1. Sr2Rh3O8 [C2/m]: DFT (r2SCAN) stiffness matrix element C44 50.8 GPa, stiffness matrix element C55 55.6 GPa, stiffness matrix element C66 17.9 GPa, stiffness matrix element C15 -5.8 GPa, stiffness matrix element C25 -1.1 GPa, stiffness matrix element C35 -6.9 GPa
2. FePaF6 [Immm, no. 71]: r²SCAN+U EFG tensor eigenvalue Vzz for Fe 20.8 ×10²¹ V/m², EFG asymmetry parameter η at the Fe site 0.06
3. Co2ZnGa2 [P4/mbm, no. 127]: DFT (r2SCAN) mean Co spin magnetic moment including the spin polarization it induces 0.88 Bohr magnetons
4. Zr6RhPd [R-3, no. 148]: DFT (r2SCAN) EFG tensor eigenvalue Vzz for Zr 13.0 ×10²¹ V/m², EFG asymmetry parameter η at the Zr site 0.23, magnitude of the Zr quadrupole coupling constant 55.2 MHz, highest pure quadrupole resonance frequency of zirconium 16.4 MHz, EFG tensor eigenvalue Vzz for Rh 3.65 ×10²¹ V/m², EFG asymmetry parameter η at the Rh site 0.02
5. NaHoP2O7 [P2_1/c, no. 14], 300 K: DFT (r2SCAN) lattice thermal conductivity 1.2 W/(m K), isotopically pure κph 1.2 W/(m K), lattice thermal conductivity of a polycrystal with 100 nm grains 1.1 W/(m K), phononic thermal diffusivity 0.61 mm²/s, isochoric heat capacity per unit volume 2.02 MJ/(m³ K), anharmonic linewidth/frequency (heat-capacity-weighted, %) 4.0
6. Pd6CuSe2 [Fmmm, no. 69]: DFT (r2SCAN) Fermi-level density of states 0.38 per eV per atom
7. CsSnBrF2 [Cm, no. 8]: r²SCAN+rVV10 EFG tensor eigenvalue Vzz for Br 13.9 ×10²¹ V/m², EFG asymmetry parameter η at the Br site 0.16, magnitude of the Br quadrupole coupling constant 104 MHz, highest pure quadrupole resonance frequency of bromine 52.2 MHz, EFG tensor eigenvalue Vzz for F 7.83 ×10²¹ V/m², EFG asymmetry parameter η at the F site 0.34
8. La2Rh2In (100) [P4/mbm, no. 127], slab thickness = 11.4 Å: optB88-vdW density of electronic states g(E) within roughly 0.2 eV on either side of the Fermi level 0.627 states/eV per atom
9. magnesium aluminate (MgAl2O4) [R3m, no. 160], -3.6% uniaxial deformation along [11-20]: GW (G0W0@r²SCAN) calculated Eg^dir 7.620 eV
10. Ti2CrCN2 (001) [Immm, no. 71], slab thickness = 13.3 Å: HISS calculated band-gap energy 0.00 eV
11. cadmium chromate (CdCrO4) [Cmcm, no. 63], 600 K: DFT (r2SCAN) frequency at which the normalised accumulated lattice thermal conductivity reaches 50% 47 cm⁻¹, frequency at which the normalised accumulated lattice thermal conductivity reaches 90% 178 cm⁻¹
12. BaSrGaGeN [P2_1/m, no. 11], n-type carriers: r²SCAN + spin-orbit coupling (remark: The undoped crystal's own electrons and holes change the coefficient by 10 μV/K or more up to 10¹⁹ per cm³ at 300 K, up to 10²⁰ at 600 K and up to 10²⁰ at 900 K, and the second set's often at heavier doping and lower temperature too. Those values, of which some even have their sign reversed, hang on the gap, and on giving electrons and holes the same relaxation time. r2SCAN usually makes a gap too narrow. HSE06 gives these bands a gap of 0.37 eV) Seebeck coefficient S at T = 600 K and doping concentration 1e+18 cm⁻³ 85 μV/K, Seebeck coefficient S at T = 600 K and doping concentration 1e+19 cm⁻³ 41 μV/K, Seebeck coefficient S at T = 600 K and doping concentration 1e+20 cm⁻³ -152 μV/K, Seebeck coefficient S at T = 600 K and doping concentration 1e+21 cm⁻³ -56 μV/K
13. CaLaFeSbO6 [P1], (100) surface, ending in 2 O over O, from the bulk band edges: hybrid DFT (HSE06) surface electron affinity χ 2.02 eV
14. lithium aluminum telluride (LiAlTe2) [I-42d, no. 122], Zn_{Al}, site fraction 1/10: r²SCAN+rVV10 substitution energy E_sub 1.46 eV
15. C8H4CaO4 [P2_1/c, no. 14]: r²SCAN+rVV10 m*h,b 9.5 m_e, hole effective mass mh* at 18° to the [10−1] axis 12 m_e, hole effective mass mh* at 2° to the [101] axis 19 m_e
16. Ag2Ga13 [R-3m, no. 166]: DFT (r2SCAN) Fermi-level density of states 0.31 per eV per atom
17. BaSi(PO4)2 [C2/m]: DFT (r2SCAN) frequency ω of the strongest infrared-active mode 1000 cm⁻¹, intensity of the strongest IR band 1876 km/mol, total infrared intensity 9863 km/mol, highest polar LO phonon frequency 1264 cm⁻¹
18. ordered Zr0.25Ti0.75Al [P4/mmm, no. 123]: DFT (r2SCAN) current spin polarization P (majority minus minority) 0.00 %, minimum directional plasma frequency 3.29 eV, free-carrier plasma frequency along the direction where it is highest 4.32 eV, ρ0λ 12.2 10⁻¹⁶ Ω m², minimum ρλ over the transport axes 10.6 10⁻¹⁶ Ω m², (ρλ)_max (worst axis) 17.3 10⁻¹⁶ Ω m²
19. ordered KBiSe0.5S1.5 [P1, no. 1]: r²SCAN+rVV10 occupied Se 4p band centre relative to the VBM -1.32 eV, 3p-projected electron count per S site in the occupied bands 4.9, occupied S 3p band centre relative to the VBM -1.57 eV
20. ScHf2Cu4Ge4 [Immm]: DFT (r2SCAN) ωp 3.50 eV, RMS Fermi velocity 5.05 ×10⁵ m/s, ρλ 21.7 ×10⁻¹⁶ Ω m², minimum plasma energy ħω_p 2.74 eV, maximum plasma energy ħω_p 4.15 eV, ρλ product along the best axis 14.3 ×10⁻¹⁶ Ω m²
21. ZrTi2C3 [P-3m1, no. 164]: DFT (r2SCAN) average Bader charge of Zr 1.95 e, average Bader charge of Ti 1.80 e, average Bader charge of C -1.85 e
22. WV2C3 [Amm2, no. 38]: hybrid DFT (HSE06) calculated band-gap energy 0.00 eV
23. olivine lithium zinc bromide: DFT (r2SCAN) highest phonon frequency ω_max 310 cm⁻¹, frequency of the highest longitudinal optical (LO) mode at the Γ point 310 cm⁻¹, mean phonon frequency 135 cm⁻¹, θD (from mean phonon frequency) 258 K, maximum phonon gap width Δω_max 11 cm⁻¹, ZPE 25.0 meV/atom
24. amorphous Sb49Te29Se22: r²SCAN+rVV10 (remark: a learned potential made the glass) harmonic cV at 100 K 0.180 kJ/(kg K), harmonic cV at 150 K 0.199 kJ/(kg K), harmonic cV at 200 K 0.207 kJ/(kg K), harmonic cV at 250 K 0.211 kJ/(kg K), harmonic cV at room temperature 0.213 kJ/(kg K), harmonic cV at 400 K 0.216 kJ/(kg K)